compound & space group & system & method & result \\
\hline
Ru$_{2}$Co$_{2}$Ni$_{3}$ & Cmmm & - & PBEsol+DMFT & highest long-lived on-site d-electron moment in the paramagnetic (PM) phase 0.959 μ_B; largest instantaneous d-shell magnetic moment 1.665 μ_B; mass enhancement m*/m 2.151 \\
Zr2GaN & R-3m & - & r2SCAN+D3(BJ)-ATM & heat of formation -1.27 eV/atom \\
Li$_{4}$SeO$_{5}$ & C2/c & - & r2SCAN & low-frequency dielectric constant 8.2 \\
NiBi3 & P21/m & - & r2SCAN+rVV10 & density of states at the Fermi energy 0.44 per eV per atom \\
BaSn$_{2}$O$_{3}$ & Pnn2 & - & r2SCAN & m$_{e}$* 0.47 mₑ \\
Ba3Pt8Zn & R3m & - & r2SCAN & σ$_{abs}$/V for a small spherical nanoparticle in water at λ = 400–700 nm 15 μm²/μm³; σ$_{abs}$/V for a small spherical nanoparticle in water at λ = 700–1350 nm 5.1 μm²/μm³ \\
La5In3O & I4/mcm & - & r2SCAN & reflectivity (450 nm) 43 %; reflectivity (550 nm) 52 %; reflectivity (633 nm) 52 %; reflectivity (650 nm) 52 % \\
CaV$_{2}$O$_{6}$ & C2/c & - & HSE06 & theoretical bandgap energy 4.83 eV \\
Fe2CoMn3 & P2/m & - & HSE12s & theoretical bandgap energy 0.00 eV \\
MgZnO$_{2}$ & Pmc2$_{1}$ & Mg vacancy & r2SCAN with HSE06 band edges & free-to-bound emission linewidth at 300 K (electron capture in charge state -1) 0.54 eV \\
Al$_{3}$PO$_{7}$ & R3m & - & AM05 & V/N 10.2 Å³ per atom \\
AgCoPO$_{4}$ & P-1 & - & r2SCAN+U & Ag phonon band center 88 cm⁻¹; Co phonon band center 197 cm⁻¹; P phonon band center 627 cm⁻¹; O phonon band center 495 cm⁻¹ \\